Simulation summary

According to r2SCAN, Rb2NaLaSb2 (space group Ibam, no. 72) has a calculated band gap Eg of 1.33 eV. According to r²SCAN+rVV10, Li2SiSe3 (space group Cmc2_1, no. 36) has a mass density of 3.41 g/cm3, a formation energy ΔEcp relative to the most competing phases of 5 meV per atom and an E_coh of 3.69 eV atom⁻¹. According to vdW-DF-C09, hcp Ag (space group P63/mmc) has a softest optical mode frequency at q = 0 (negative if unstable) of 78.10 cm-1. According to r2SCAN, Ca2MnReO6 (space group R3, no. 146) has a mass density of 5.86 g/cm3 and an E_coh of 5.68 eV atom⁻¹. At the HSE06 level, anatase TiO2 (space group I41/amd) shows a magnetic moment per atom of 0.00 Bohr magnetons per atom. According to r2SCAN, BaPb2Bi (space group P4/mmm, no. 123) has a heat of formation of -0.50 eV atom⁻¹. At the r²SCAN+U level, Ni3MnO4 (space group Pm-3m, no. 221) shows a heat of formation of -1.38 eV atom⁻¹. According to PW91, NaCdSi (space group P4/nmm) has an average DOS within approximately ±0.2 eV of the Fermi level of 0.397 states/eV per atom. According to MACE-MPA-0 (machine-learned potential), RuRhAl2 (space group P4/mmm) (remark: without LO-TO splitting) has a highest-frequency Γ mode without LO–TO splitting of 327 cm-1. At the GFN1-xTB (tight binding) level, carbon (space group Fd-3m, no. 227) (uniaxial strain ε = +0.8% along [001]) shows a softest optical mode frequency at q = 0 (negative if unstable) of 1312 cm-1. At the r2SCAN level, Y2Rh3PdPb2 (space group P-4m2) shows an average volume per atom of 19.1 A^3/atom. According to r2SCAN, W4B4C3 (space group P6_3/mmc, no. 194) has a mass density of 13.05 g/cm3, a formation energy ΔEcp relative to the most competing phases of 75 meV per atom, an E_coh of 7.43 eV atom⁻¹ and a N(EF) of 0.09 per eV per atom. At the MACE-MPA-0 (machine-learned potential) level, TiRuAl (space group I4mm, no. 107) shows a GH of 69.91 GPa, a Young's modulus (Voigt–Reuss–Hill average) of 181.2 GPa, a C11 of 234.1 GPa, a C12 of 111.5 GPa, a C13 of 112.4 GPa and a C33 of 197.9 GPa. According to r²SCAN+rVV10, K2TiOF4 (space group P4mm) has an average volume per atom of 16.3 A^3/atom. At the vdW-DF-C09 level, a sheet of 1T-PtSe2 (space group P-3m1) (1 layer) shows a cleaving energy of 0.49 J m⁻². According to PET-OMat-S (machine-learned potential), sphalerite-type cadmium(II) telluride (uniaxial strain ε = -3% along [001]) has an energy relative to the unstrained structure of 2.064 meV per atom and a uniaxial normal stress (compression negative) of -0.624 GPa. At the r²SCAN+rVV10 level, LiAgIn2S4 (space group Pc, no. 7) shows a mass density of 4.20 g/cm3, a formation energy ΔEcp relative to the most competing phases of 0 meV per atom and an E_coh of 3.64 eV atom⁻¹. According to PET-OMat-S+D3(BJ) (machine-learned potential), a sheet of TlGa3Ge4Te4 (space group Cm) (1 layer) has a cleaving energy of 0.33 J m⁻². According to PBEsol, rock-salt NaCl (space group Fm-3m) (at 6 GPa) has a direction-averaged hole mass mh (harmonic mean) of 1.085 m0. According to PBEsol, Co(Ga) in LiPdGaCl6 (space group P-31c, no. 163) (substitution level 1/4) has a substitution energy E_sub of 1.53 eV. At the r²SCAN, for the best-conducting or the mean polarisation level, KBaNb2O6 (space group Fm-3m, no. 225) shows an energy ħω_pl of the lowest plasma resonance (highest-conductivity or mean polarisation) of 1.76 eV. According to PBEsol, TaRuRhAl (space group P4mm, no. 99) has a Debye temperature from elastic wave velocities of 387.4 K. At the B3LYP level, ScYGaN3 (space group P3m1, no. 156) shows a calculated minimum vertical band gap of 3.402 eV. At the HSE06+D3(BJ) level, a two-dimensional structure of bismuth sulphide (bilayer, parallel stacking, S above subsurface S) shows an EA of 5.16 eV.